Crystal  Functional  Remark  Result
glassy aluminum titanium zirconium hafnium oxide (Al<sub>0.29</sub>Ti<sub>0.27</sub>Zr<sub>0.25</sub>Hf<sub>0.19</sub>O<sub>1.855</sub>)  r²SCAN+rVV10  a learned potential made the glass  harmonic heat capacity (500 K) 0.578 J/(g K); harmonic heat capacity (600 K) 0.601 J/(g K)
melt-quenched amorphous Co-B-Zr (18 at.% B and 13 at.% Zr, balance Co)  DFT (r2SCAN)  a learned potential made the glass  harmonic heat capacity (500 K) 0.434 J/(g K); harmonic heat capacity (600 K) 0.441 J/(g K)
amorphous W50B38Nb12  DFT (r2SCAN)  a learned potential made the glass  harmonic heat capacity (100 K) 0.104 J/(g K); harmonic heat capacity (150 K) 0.137 J/(g K); harmonic heat capacity (200 K) 0.160 J/(g K); harmonic heat capacity (250 K) 0.177 J/(g K); harmonic heat capacity (300 K) 0.189 J/(g K); harmonic heat capacity (400 K) 0.205 J/(g K)
melt-quenched amorphous Co-Hf (14 at.% Hf, balance Co)  DFT (r2SCAN)  a learned potential made the glass  harmonic heat capacity (100 K) 0.196 J/(g K); harmonic heat capacity (150 K) 0.255 J/(g K); harmonic heat capacity (200 K) 0.283 J/(g K); harmonic heat capacity (250 K) 0.298 J/(g K); harmonic heat capacity (300 K) 0.307 J/(g K); harmonic heat capacity (400 K) 0.317 J/(g K)